First-principles data

* W$_2$MoSiGe$_5$ [#5]: PBEsol unit cell volume (Z = 2) 263.6 Å³